[HSE06 hybrid DFT] K3CuAg2C6 (space group #12): calculated energy band gap = 3.16 eV
[rMS-RPBEl] Au2BrI, substitutional S on the I site (S(I)) in a sheet, 1 in 9 (remark: doubtful): conduction band minimum below the vacuum level = 4.69 eV
[HSE06 hybrid DFT] SrAu (space group #166): formation energy = -0.58 eV per atom
[r2SCAN meta-GGA] Ti4ZnPN2 (space group #187): CIE L* = 77, colour parameter a* = 0.00, color parameter b* = -2, chroma C* = 2
[MACE-MPA-0 (machine-learned potential)] Sc2AuIn8 (space group #123): cell volume per atom = 23.9 Å^3/atom
[r2SCAN+rVV10] Ag2PdGeSe4 (space group #82): number of electrons in occupied 4p states per Ge atom = 2.2, number of electrons in occupied 4p states per Se atom = 4.5, mean energy of the filled selenium 4p states measured from the Fermi level = -3.50 eV
[r2SCAN+rVV10] MgCd3Te4 (space group #121): frequency of the highest phonon mode = 264 cm-1, frequency of the highest longitudinal optical (LO) mode at the Γ point = 264 cm-1, mean vibrational frequency = 116 cm-1, Debye temperature θD from the average phonon frequency = 223 K, max. phononic bandgap width = 86 cm-1, zero-point energy (ZPE) = 21.6 meV per atom
[r2SCAN meta-GGA] PdIrO4 (space group #10): density of states at the Fermi energy = 0.18 per eV per atom
[r2SCAN meta-GGA] Mg2InSbN4 (space group Pmn21): nearest-neighbour Sb–N distance = 1.99 Å, nearest-neighbour Mg–N distance = 2.08 Å, nearest-neighbour In–N distance = 2.16 Å
[r2SCAN meta-GGA] HfCuSiAs (space group #129): average linear thermal expansivity at T = 300 K = 10.8 ppm/°C, mean coefficient of linear thermal expansion from 300 to 1000 K = 11.4 ppm/°C, mean linear CTE at 300 K (full QHA) = 11.5 ppm/°C, mode-averaged Grüneisen parameter ⟨γ⟩ at T = 300 K = 1.77, thermal pressure coefficient at 300 K = 4.3 MPa/K, ΔVZP/V_static = 0.45 % of volume
[SevenNet-l3i5 (machine-learned potential)] ZrRhAl5 (space group #123), -0.8% biaxial strain in the (100) plane: E_strained − E_unstrained = 1.326 meV per atom, half-trace of the in-plane stress tensor (compression negative) = -1.550 GPa
[DFT (PBEsol)] Mg2WPt3 (space group P4/mmm): electronic DOS in a window of about ±0.2 eV centered on the Fermi energy = 0.372 states/eV per atom, arithmetic mean of the Voigt and Reuss shear moduli = 96.65 GPa, polycrystalline Young's modulus (Hill) = 245.4 GPa, single-crystal elastic constant C11 = 370.5 GPa, single-crystal elastic constant C12 = 61.06 GPa, single-crystal elastic constant C13 = 120.9 GPa
[r2SCAN meta-GGA] NaGd2CuS4 (space group #63): energy separation to the next valence band of the same spin = 0.03 eV
[r2SCAN + SOC] CdZn3Te4 (space group #215): Seebeck coefficient S (undoped, DOS scattering, 900 K) = -738 μV K⁻¹
[r2SCAN meta-GGA] FrZn2F6 (space group #162): magnetization M = 0.11 μB/atom
[HSE06 hybrid DFT] Ga5PAs3Sb (space group Cm), (010) surface, 8.1 Å film: calculated minimum direct band gap = 1.810 eV
[r2SCAN+rVV10] Nb2SSeTe2 (space group P3m1), -0.5% biaxial strain in the (0001) plane: lattice strain perpendicular to the (0001) planes = 0.192 %
[r2SCAN+rVV10] Na2Ag2NpTe4 (space group C2/m): nearest-neighbour Ag–Te distance = 2.78 Å, nearest-neighbour Np–Te distance = 3.06 Å, nearest-neighbour Na–Te distance = 3.19 Å
[r2SCAN meta-GGA] La2RhCuAs2O2 (space group P-4m2), at 300 K: phonon frequency below which 50% of the heat is carried for a grain size of 100 nm = 114 cm-1, phonon frequency below which 90% of the heat is carried for a grain size of 100 nm = 379 cm-1
[r2SCAN meta-GGA] CsRbLiPO4 (space group Pnma): density = 3.84 g/cm^3, formation energy with respect to competing phases = 15 meV per atom, E_coh = 4.66 eV per atom
[r2SCAN meta-GGA] Au5In3 (space group #63): calculated energy band gap = 0.00 eV
[r2SCAN meta-GGA] La13Gd3O24 (space group #5): number of electrons in occupied 4f states per Gd atom = 7.1, centroid of the occupied Gd 4f PDOS (E_VBM = 0) = -1.96 eV, number of electrons in occupied 2p states per O atom = 4.8, centroid of the occupied O 2p PDOS (E_VBM = 0) = -1.15 eV
[HSE06 hybrid DFT] C15H13BrN2O (space group #4): calculated energy band gap = 4.21 eV
[r2SCAN+rVV10] C4H14CdCl4N2(001) surface (space group #14), terminated by HCl over H: out-of-plane displacement of outer hydrogen atoms (positive away from the slab centre) = -0.05 Å, out-of-plane displacement of outer chlorine atoms (positive away from the slab centre) = -0.40 Å